Computed values

* A15 Nb3Rh: DFT-r2SCAN colour CIELAB (L*) 85, colour CIELAB (a*) -2, colour CIELAB (b*) 0.00, colour CIELAB (C*) 2
* Nb3W4Mo (space group P4/mmm, tetragonal): DFT-r2SCAN formation energy -0.04 eV/atom
* Sc3Ga2 (space group I4/mcm): DFT-r2SCAN states at the Fermi level per eV per atom of its element (Sc 3d) 0.43, states at the Fermi level per eV per atom of its element (Ga 4s) 0.005, states at the Fermi level per eV per atom of its element (Ga 4p) 0.12
* Zn2WO4 (space group C2/c), Zn on W's site: r²SCAN with HSE06 band edges (remark: further charges may be stable) emission width at 300 K (hole capture at charge -2) 0.35 eV
* AgSeS2O8 (space group C2/m): r²SCAN+rVV10 elastic constant (C46) -3.7 GPa
* AgSnO(AsO4) (space group C2/c), at 300 K: DFT-r2SCAN lattice thermal conductivity 2.1 W/(m K), isotopically pure lattice thermal conductivity 2.1 W/(m K), lattice thermal conductivity in 100 nm grains 1.7 W/(m K), lattice thermal diffusivity 0.86 mm²/s, isochoric heat capacity 2.40 MJ/(m³ K), heat capacity weighted anharmonic linewidth percent of frequency 3.5
* monoclinic cobalt diantimonide, CB electrons: HSE06 + spin-orbit coupling Seebeck coefficient at 900 K (doping 1e+18 per cm³) 4 μV/K, Seebeck coefficient at 900 K (doping 1e+19 per cm³) 3 μV/K, Seebeck coefficient at 900 K (doping 1e+20 per cm³) -8 μV/K, Seebeck coefficient at 900 K (doping 1e+21 per cm³) -73 μV/K
* magnesium sesquicarbide (space group C2/m, monoclinic): DFT-r2SCAN bulk modulus 117 GPa [measured: bulk modulus 103 GPa (β, monoclinic)]